First-principles data

barium yttrium indium selenide Ba2YInSe5 (Cmc21), free carriers (electrons) / HSE06+SOC / Seebeck coefficient at 300 K and a carrier concentration of 1e+18 cm⁻³: -326 uV/K / Seebeck coefficient at 300 K and a carrier concentration of 1e+19 cm⁻³: -148 uV/K / Seebeck coefficient at 300 K and a carrier concentration of 1e+20 cm⁻³: -50 uV/K
BiTeO4 (Cc), electrons / r2SCAN+SOC / Seebeck coefficient at 300 K and a carrier concentration of 1e+18 cm⁻³: -527 uV/K / Seebeck coefficient at 300 K and a carrier concentration of 1e+19 cm⁻³: -332 uV/K / Seebeck coefficient at 300 K and a carrier concentration of 1e+20 cm⁻³: -171 uV/K / Seebeck coefficient at 300 K and a carrier concentration of 1e+21 cm⁻³: -76 uV/K
delafossite silver aluminum oxide (R-3m), mobile holes (h⁺) / r2SCAN+SOC / Seebeck coefficient at 300 K and a carrier concentration of 1e+18 cm⁻³: 760 uV/K / Seebeck coefficient at 300 K and a carrier concentration of 1e+19 cm⁻³: 562 uV/K / Seebeck coefficient at 300 K and a carrier concentration of 1e+20 cm⁻³: 364 uV/K / Seebeck coefficient at 300 K and a carrier concentration of 1e+21 cm⁻³: 172 uV/K
(NH4)2NaGaF6 (Fm-3m), free carriers (electrons) / HSE06+SOC / Seebeck coefficient at 300 K and a carrier concentration of 1e+18 cm⁻³: -414 uV/K / Seebeck coefficient at 300 K and a carrier concentration of 1e+19 cm⁻³: -223 uV/K / Seebeck coefficient at 300 K and a carrier concentration of 1e+20 cm⁻³: -74 uV/K
Aurivillius-phase SrBi2Ta2O9 (Cmc21), electrons / HSE06+SOC / Seebeck coefficient at 300 K and a carrier concentration of 1e+18 cm⁻³: -476 uV/K / Seebeck coefficient at 300 K and a carrier concentration of 1e+19 cm⁻³: -280 uV/K / Seebeck coefficient at 300 K and a carrier concentration of 1e+20 cm⁻³: -113 uV/K / Seebeck coefficient at 300 K and a carrier concentration of 1e+21 cm⁻³: -32 uV/K
ZrSnO4 (I-4m2), electrons / r2SCAN+SOC / Seebeck coefficient at 300 K and a carrier concentration of 1e+18 cm⁻³: -404 uV/K / Seebeck coefficient at 300 K and a carrier concentration of 1e+19 cm⁻³: -213 uV/K / Seebeck coefficient at 300 K and a carrier concentration of 1e+20 cm⁻³: -69 uV/K
BaPd(PO4)2 (C2/m), mobile holes (h⁺) / r2SCAN+SOC (remark: The undoped crystal's own electrons and holes change the coefficient by 10 μV/K or more up to 10¹⁸ per cm³ at 900 K, and the second set's often at heavier doping and lower temperature too. Those values hang on the gap, and on giving electrons and holes the same relaxation time. r2SCAN usually makes a gap too narrow. HSE06 gives these bands a gap of 2.62 eV) / Seebeck coefficient at 300 K and a carrier concentration of 1e+18 cm⁻³: 696 uV/K / Seebeck coefficient at 300 K and a carrier concentration of 1e+19 cm⁻³: 498 uV/K / Seebeck coefficient at 300 K and a carrier concentration of 1e+20 cm⁻³: 300 uV/K / Seebeck coefficient at 300 K and a carrier concentration of 1e+21 cm⁻³: 105 uV/K
calcium gallium sulfide (CaGa2S4) (Cccm), free carriers (electrons) / HSE06+SOC / Seebeck coefficient at 300 K and a carrier concentration of 1e+18 cm⁻³: -517 uV/K / Seebeck coefficient at 300 K and a carrier concentration of 1e+19 cm⁻³: -321 uV/K / Seebeck coefficient at 300 K and a carrier concentration of 1e+20 cm⁻³: -147 uV/K
antiperovskite Sc3AlC (Pm-3m), holes / HSE06+SOC / Seebeck coefficient at 300 K and a carrier concentration of 1e+18 cm⁻³: -30 uV/K / Seebeck coefficient at 300 K and a carrier concentration of 1e+19 cm⁻³: -29 uV/K / Seebeck coefficient at 300 K and a carrier concentration of 1e+20 cm⁻³: -19 uV/K / Seebeck coefficient at 300 K and a carrier concentration of 1e+21 cm⁻³: 33 uV/K
Zn8Se7S (F-43m), electrons / r2SCAN+SOC / Seebeck coefficient at 300 K and a carrier concentration of 1e+18 cm⁻³: -242 uV/K / Seebeck coefficient at 300 K and a carrier concentration of 1e+19 cm⁻³: -87 uV/K / Seebeck coefficient at 300 K and a carrier concentration of 1e+20 cm⁻³: -23 uV/K
clinometaborite (metaboric acid), free carriers (electrons) / HSE06+SOC / Seebeck coefficient at 300 K and a carrier concentration of 1e+18 cm⁻³: -421 uV/K / Seebeck coefficient at 300 K and a carrier concentration of 1e+19 cm⁻³: -229 uV/K / Seebeck coefficient at 300 K and a carrier concentration of 1e+20 cm⁻³: -79 uV/K / Seebeck coefficient at 300 K and a carrier concentration of 1e+21 cm⁻³: -37 uV/K
Sr-Rh-Ga compound SrRh2Ga2 (Fddd), mobile holes (h⁺) / HSE06+SOC / Seebeck coefficient at 300 K and a carrier concentration of 1e+18 cm⁻³: -52 uV/K / Seebeck coefficient at 300 K and a carrier concentration of 1e+19 cm⁻³: 102 uV/K / Seebeck coefficient at 300 K and a carrier concentration of 1e+20 cm⁻³: 99 uV/K / Seebeck coefficient at 300 K and a carrier concentration of 1e+21 cm⁻³: 74 uV/K
CuRhO2 (P63/mmc), holes / r2SCAN+SOC (remark: The undoped crystal's own electrons and holes change the coefficient by 10 μV/K or more up to 10¹⁹ per cm³ at 900 K, and the second set's often at heavier doping and lower temperature too. Those values, of which some even have their sign reversed, hang on the gap, and on giving electrons and holes the same relaxation time. r2SCAN usually makes a gap too narrow. HSE06 gives these bands a gap of 2.25 eV) / Seebeck coefficient at 300 K and a carrier concentration of 1e+18 cm⁻³: 686 uV/K / Seebeck coefficient at 300 K and a carrier concentration of 1e+19 cm⁻³: 488 uV/K / Seebeck coefficient at 300 K and a carrier concentration of 1e+20 cm⁻³: 296 uV/K / Seebeck coefficient at 300 K and a carrier concentration of 1e+21 cm⁻³: 128 uV/K
SrPtSi (P213), electrons / HSE06+SOC / Seebeck coefficient at 300 K and a carrier concentration of 1e+18 cm⁻³: 6 uV/K / Seebeck coefficient at 300 K and a carrier concentration of 1e+19 cm⁻³: 6 uV/K / Seebeck coefficient at 300 K and a carrier concentration of 1e+20 cm⁻³: 6 uV/K / Seebeck coefficient at 300 K and a carrier concentration of 1e+21 cm⁻³: 6 uV/K
copper cobalt gallium sulfide CuCo4GaS8 (F-43m), free carriers (electrons) / HSE06+SOC / Seebeck coefficient at 300 K and a carrier concentration of 1e+18 cm⁻³: -648 uV/K / Seebeck coefficient at 300 K and a carrier concentration of 1e+19 cm⁻³: -450 uV/K / Seebeck coefficient at 300 K and a carrier concentration of 1e+20 cm⁻³: -257 uV/K / Seebeck coefficient at 300 K and a carrier concentration of 1e+21 cm⁻³: -94 uV/K
Ga(SO4)F (C2/c), mobile holes (h⁺) / r2SCAN+SOC / Seebeck coefficient at 300 K and a carrier concentration of 1e+18 cm⁻³: 625 uV/K / Seebeck coefficient at 300 K and a carrier concentration of 1e+19 cm⁻³: 428 uV/K / Seebeck coefficient at 300 K and a carrier concentration of 1e+20 cm⁻³: 237 uV/K / Seebeck coefficient at 300 K and a carrier concentration of 1e+21 cm⁻³: 96 uV/K
calcium arsenide CaAs3 (P-1), mobile holes (h⁺) / r2SCAN+SOC (remark: The undoped crystal's own electrons and holes change the coefficient by 10 μV/K or more up to 10¹⁹ per cm³ at 300 K, up to 10²⁰ at 600 K and up to 10²⁰ at 900 K, and the second set's often at heavier doping and lower temperature too. Those values, of which some even have their sign reversed, hang on the overlap, and on giving electrons and holes the same relaxation time. r2SCAN can close a real gap) / Seebeck coefficient at 300 K and a carrier concentration of 1e+18 cm⁻³: 14 uV/K / Seebeck coefficient at 300 K and a carrier concentration of 1e+19 cm⁻³: 58 uV/K / Seebeck coefficient at 300 K and a carrier concentration of 1e+20 cm⁻³: 104 uV/K / Seebeck coefficient at 300 K and a carrier concentration of 1e+21 cm⁻³: 32 uV/K
hexagonal trilithium phosphide (P63/mmc), free carriers (electrons) / HSE06+SOC / Seebeck coefficient at 300 K and a carrier concentration of 1e+18 cm⁻³: -399 uV/K / Seebeck coefficient at 300 K and a carrier concentration of 1e+19 cm⁻³: -209 uV/K / Seebeck coefficient at 300 K and a carrier concentration of 1e+20 cm⁻³: -66 uV/K
β-molybdenum digermanide, free carriers (electrons) / r2SCAN+SOC (remark: The undoped crystal's own electrons and holes change the coefficient by 10 μV/K or more up to 10²¹ per cm³ at 300 K, up to 10²¹ at 600 K and up to 10²¹ at 900 K, and the second set's often at heavier doping and lower temperature too. Those values hang on the overlap, and on giving electrons and holes the same relaxation time. HSE06 gives these bands no gap) / Seebeck coefficient at 300 K and a carrier concentration of 1e+18 cm⁻³: -13 uV/K / Seebeck coefficient at 300 K and a carrier concentration of 1e+19 cm⁻³: -14 uV/K / Seebeck coefficient at 300 K and a carrier concentration of 1e+20 cm⁻³: -16 uV/K / Seebeck coefficient at 300 K and a carrier concentration of 1e+21 cm⁻³: -33 uV/K
SrAlGeF (P4/nmm), free carriers (electrons) / r2SCAN+SOC (remark: The undoped crystal's own electrons and holes change the coefficient by 10 μV/K or more up to 10²⁰ per cm³ at 300 K, up to 10²⁰ at 600 K and up to 10²⁰ at 900 K, and the second set's often at heavier doping and lower temperature too. Those values, of which some even have their sign reversed, hang on the overlap, and on giving electrons and holes the same relaxation time. r2SCAN can close a real gap. HSE06 gives these bands no gap) / Seebeck coefficient at 300 K and a carrier concentration of 1e+18 cm⁻³: 42 uV/K / Seebeck coefficient at 300 K and a carrier concentration of 1e+19 cm⁻³: 38 uV/K / Seebeck coefficient at 300 K and a carrier concentration of 1e+21 cm⁻³: -26 uV/K
magnesium niobium oxide MgNb2O4 (Pbcm), mobile holes (h⁺) / HSE06+SOC / Seebeck coefficient at 300 K and a carrier concentration of 1e+18 cm⁻³: 444 uV/K / Seebeck coefficient at 300 K and a carrier concentration of 1e+19 cm⁻³: 251 uV/K / Seebeck coefficient at 300 K and a carrier concentration of 1e+20 cm⁻³: 93 uV/K / Seebeck coefficient at 300 K and a carrier concentration of 1e+21 cm⁻³: 24 uV/K
covellite CuS (P63/mmc), holes / HSE06+SOC / Seebeck coefficient at 300 K and a carrier concentration of 1e+18 cm⁻³: 4 uV/K / Seebeck coefficient at 300 K and a carrier concentration of 1e+19 cm⁻³: 4 uV/K / Seebeck coefficient at 300 K and a carrier concentration of 1e+20 cm⁻³: 4 uV/K
ordered Mg0.75Hg0.25O (Cmmm), mobile holes (h⁺) / r2SCAN+SOC (remark: The undoped crystal's own electrons and holes change the coefficient by 10 μV/K or more up to 10¹⁸ per cm³ at 900 K, and the second set's often at heavier doping and lower temperature too. Those values hang on the gap, and on giving electrons and holes the same relaxation time. r2SCAN usually makes a gap too narrow. HSE06 gives these bands a gap of 2.09 eV) / Seebeck coefficient at 300 K and a carrier concentration of 1e+18 cm⁻³: 630 uV/K / Seebeck coefficient at 300 K and a carrier concentration of 1e+19 cm⁻³: 432 uV/K / Seebeck coefficient at 300 K and a carrier concentration of 1e+20 cm⁻³: 234 uV/K / Seebeck coefficient at 300 K and a carrier concentration of 1e+21 cm⁻³: 58 uV/K
platinum titanium oxide PtTiO4 (I41md), free carriers (electrons) / HSE06+SOC / Seebeck coefficient at 300 K and a carrier concentration of 1e+18 cm⁻³: -552 uV/K / Seebeck coefficient at 300 K and a carrier concentration of 1e+19 cm⁻³: -356 uV/K / Seebeck coefficient at 300 K and a carrier concentration of 1e+20 cm⁻³: -172 uV/K / Seebeck coefficient at 300 K and a carrier concentration of 1e+21 cm⁻³: -49 uV/K
CaYCuSeS2 (Cmcm), mobile holes (h⁺) / HSE06+SOC / Seebeck coefficient at 300 K and a carrier concentration of 1e+18 cm⁻³: 529 uV/K / Seebeck coefficient at 300 K and a carrier concentration of 1e+19 cm⁻³: 336 uV/K / Seebeck coefficient at 300 K and a carrier concentration of 1e+20 cm⁻³: 173 uV/K / Seebeck coefficient at 300 K and a carrier concentration of 1e+21 cm⁻³: 59 uV/K
Cs3IO5 (Cmcm), free carriers (electrons) / HSE06+SOC / Seebeck coefficient at 300 K and a carrier concentration of 1e+18 cm⁻³: -419 uV/K / Seebeck coefficient at 300 K and a carrier concentration of 1e+19 cm⁻³: -227 uV/K / Seebeck coefficient at 300 K and a carrier concentration of 1e+20 cm⁻³: -75 uV/K / Seebeck coefficient at 300 K and a carrier concentration of 1e+21 cm⁻³: -20 uV/K
barium calcium aluminum oxide BaCaAl4O8 (P-31m), mobile holes (h⁺) / r2SCAN+SOC / Seebeck coefficient at 300 K and a carrier concentration of 1e+18 cm⁻³: 717 uV/K / Seebeck coefficient at 300 K and a carrier concentration of 1e+19 cm⁻³: 519 uV/K / Seebeck coefficient at 300 K and a carrier concentration of 1e+20 cm⁻³: 327 uV/K / Seebeck coefficient at 300 K and a carrier concentration of 1e+21 cm⁻³: 160 uV/K
calcium lutetium oxide CaLu2O4 (Fd-3m), free carriers (electrons) / r2SCAN+SOC / Seebeck coefficient at 300 K and a carrier concentration of 1e+18 cm⁻³: -380 uV/K / Seebeck coefficient at 300 K and a carrier concentration of 1e+19 cm⁻³: -192 uV/K / Seebeck coefficient at 300 K and a carrier concentration of 1e+20 cm⁻³: -58 uV/K
barium zirconium titanium sulfide Ba2ZrTiS6 (R-3m), mobile holes (h⁺) / HSE06+SOC / Seebeck coefficient at 300 K and a carrier concentration of 1e+18 cm⁻³: 455 uV/K / Seebeck coefficient at 300 K and a carrier concentration of 1e+19 cm⁻³: 262 uV/K / Seebeck coefficient at 300 K and a carrier concentration of 1e+20 cm⁻³: 116 uV/K / Seebeck coefficient at 300 K and a carrier concentration of 1e+21 cm⁻³: 75 uV/K
ordered Mg0.5Zn0.5S (P-4m2), mobile holes (h⁺) / HSE06+SOC / Seebeck coefficient at 300 K and a carrier concentration of 1e+18 cm⁻³: 620 uV/K / Seebeck coefficient at 300 K and a carrier concentration of 1e+19 cm⁻³: 423 uV/K / Seebeck coefficient at 300 K and a carrier concentration of 1e+20 cm⁻³: 237 uV/K / Seebeck coefficient at 300 K and a carrier concentration of 1e+21 cm⁻³: 93 uV/K
iron zirconium telluride FeZrTe (F-43m), mobile holes (h⁺) / r2SCAN+SOC (remark: The undoped crystal's own electrons and holes change the coefficient by 10 μV/K or more up to 10¹⁸ per cm³ at 900 K, and the second set's often at heavier doping and lower temperature too. Those values hang on the gap, and on giving electrons and holes the same relaxation time. r2SCAN usually makes a gap too narrow. HSE06 gives these bands a gap of 1.77 eV) / Seebeck coefficient at 300 K and a carrier concentration of 1e+18 cm⁻³: 676 uV/K / Seebeck coefficient at 300 K and a carrier concentration of 1e+19 cm⁻³: 478 uV/K / Seebeck coefficient at 300 K and a carrier concentration of 1e+20 cm⁻³: 283 uV/K / Seebeck coefficient at 300 K and a carrier concentration of 1e+21 cm⁻³: 113 uV/K
Si2Te (Cmcm), mobile holes (h⁺) / HSE06+SOC / Seebeck coefficient at 300 K and a carrier concentration of 1e+19 cm⁻³: 132 uV/K / Seebeck coefficient at 300 K and a carrier concentration of 1e+20 cm⁻³: 76 uV/K